Calculated properties

Task: estimate the r2SCAN+rVV10 result for Sn2ZrF8 (space group C2/m).
Answer: mean Zr Bader volume 9.7 Å³, mean Sn Bader volume 18.7 Å³ and mean F Bader volume 12.7 Å³

Q: What does r2SCAN give for InZn5Ca6 (space group Cmmm)?
A: The mean Ca Bader volume is 15.5 Å³, the mean Zn Bader volume is 33.6 Å³ and the mean In Bader volume is 40.4 Å³.

Task: estimate the r2SCAN result for Cs3AgCa2F9 (space group C2/m).
Answer: mean Cs Bader volume 32.2 Å³, mean Ag Bader volume 14.8 Å³, mean Ca Bader volume 11.5 Å³ and mean F Bader volume 15.4 Å³

Q: What does r2SCAN+rVV10 give for UHg3Br6 (space group Pnnm)?
A: The mean Hg Bader volume is 32.6 Å³, the mean U Bader volume is 18.5 Å³ and the mean Br Bader volume is 38.0 Å³.

Task: estimate the r2SCAN result for InZnTi2 (space group I4/mmm).
Answer: mean Ti Bader volume 13.2 Å³, mean Zn Bader volume 19.0 Å³ and mean In Bader volume 23.9 Å³

Task: estimate the r2SCAN result for ScVGe (space group I4/mmm).
Answer: mean Sc Bader volume 11.8 Å³, mean V Bader volume 14.1 Å³ and mean Ge Bader volume 27.3 Å³

Task: estimate the r2SCAN result for SnTcHf (space group I4/mmm).
Answer: mean Hf Bader volume 15.7 Å³, mean Tc Bader volume 18.8 Å³ and mean Sn Bader volume 27.2 Å³

Task: estimate the r2SCAN result for MnCr2V2 (space group Cmcm).
Answer: mean V Bader volume 11.5 Å³, mean Cr Bader volume 13.5 Å³ and mean Mn Bader volume 14.6 Å³